Calculated properties

Calculations on Cu₂HgO₄ [I4₁/a, #88] with r2SCAN yield an electric field gradient V_zz at Cu of -10.4 ×10²¹ V/m², a η of the EFG at Cu of 0.25, an absolute value of eQV_zz/h at the copper nucleus of 55.4 MHz, a maximum copper nuclear quadrupole resonance (NQR) frequency of 28.0 MHz, an electric field gradient V_zz at O of -10.6 ×10²¹ V/m² and a η of the EFG at O of 0.44. Calculations on CaTm₂S₄ [Pnma, #62] (evaluated at temperature T = 300 K) with r2SCAN yield a cubic-to-harmonic force ratio in percent at classical thermal displacements of 18, a 100 × τ_4ph⁻¹/τ_total⁻¹ for heat-carrying modes of 4 and a percentage contribution of tunneling to thermal conductivity of 5. Calculations on the (001) facet of Ca₃AlSb₃ [Pnma, #62] (top layer Ca, then CaSb, from the bulk band edges) with r2SCAN+rVV10 yield a surface electron affinity of 2.12 eV. Calculations on Ca₇Al₁₀ [R3̄m, #166] with r2SCAN yield an unscreened Drude plasma energy of 2.67 eV, a smallest principal Drude plasma energy ħω_p of 2.49 eV, a position of the lowest plasmon resonance of 12.24 eV, a negative of the ratio of the real to the imaginary part of the permittivity at 633 nm of 0.12, a fraction of incident sunlight absorbed by an opaque specimen of 41 % and a daylight transmission at 10 nm thickness of 24 %. With r2SCAN+U, we obtain for RbK₂MoO₄ [Fmm2, #42] an E_form of -1.96 eV/atom. Calculations on Ba₈IrCu₂ [C2/m, #12] with r2SCAN+rVV10 yield an electric field gradient V_zz at Cu of 3.49 ×10²¹ V/m², a η of the EFG at Cu of 0.39, an absolute value of eQV_zz/h at the copper nucleus of 18.6 MHz and a maximum copper nuclear quadrupole resonance (NQR) frequency of 9.52 MHz. Calculations on holes in DyAsS [Pnma, #62] with HSE06 yield a 300 K Seebeck coefficient when doped to 1e+18 carriers per cubic centimeter of -48 uV/K and a 300 K Seebeck coefficient when doped to 1e+19 carriers per cubic centimeter of 95 uV/K. With r2SCAN, we obtain for L12 TiPd₃ (evaluated at temperature T = 300 K) (remark: metallic, and in good metals electrons carry most of the heat; the lattice part leaves out scattering by electrons, so may be too high) an electronic thermal conductivity LσT at room temperature (Wiedemann–Franz) of 57 W m-1 K-1, a lattice thermal conductivity of 7.7 W m-1 K-1, a κ_L (isotopically pure) of 8.0 W m-1 K-1, a polycrystalline lattice thermal conductivity (100 nm grain size) of 6.3 W m-1 K-1, a lattice thermal diffusivity of 2.9 mm²/s, an isochoric volumetric heat capacity of 2.67 MJ/(m³ K) and a heat-capacity-weighted anharmonic linewidth (% of frequency) of 1.3. Calculations on Sb substituting for Se in GaSe [P6̄m2, #187] (2i site at (2/3, 1/3, 0.15), under the growth conditions most favorable for the defect) with r2SCAN+rVV10 with HSE06 band edges yield a formation energy with the Fermi level at midgap of 0.61 eV. With r2SCAN, we obtain for TiP₄O₁₂ [C2/c, #15] a m_e*[001] of 1.8 mₑ. With r2SCAN+rVV10 with HSE06 band edges, we obtain for P3̄m1 MgI₂(0001) covered by Pbam Ru₅Si₃(110) (remark: this method failed a lab check: a barrier's change between two metals on one substrate) an n-type Schottky barrier of 0.992 eV and a p-type Schottky barrier of 3.15 eV. Calculations on Mg₁₄MnVO₁₆ [P4/mmm, #123] with r2SCAN+U and HSE06 yield an ε_∞ of 3.19, an ε_ion of 7.08, a refr. index of 1.79, a n_max − n_min of 0.017, a reflectivity below the band gap of 0.080 and an electronic part of the polarisability (α_el) of 30.6 Å³ per formula unit. Calculations on CoAuAgIn₂ [P3m1, #156] with MACE-MPA-0 (machine-learned potential) yield a frequency of the lowest Γ-point optical mode (negative values denote imaginary frequencies) of 57.69 1/cm. Calculations on Cu2Ga2Te3Se [C2] with r2SCAN+rVV10 yield a computed lowest direct bandgap including spin-orbit interaction of 0.56 eV. Calculations on La2SiO5 [P21/c] with r2SCAN yield an E_hull of 0.0 meV per atom, an E_coh per atom of 6.95 eV/atom and a mass density of 5.46 g/cc. Calculations on SrCaSn [Pnma, #62] with r2SCAN yield a thermal expansion coefficient along the a axis at room temperature of 16.8 ppm/K, a b-axis CTE at room temperature of 17.1 ppm/K and a coefficient of thermal expansion (CTE) in the c direction at room temperature of 12.6 ppm/K.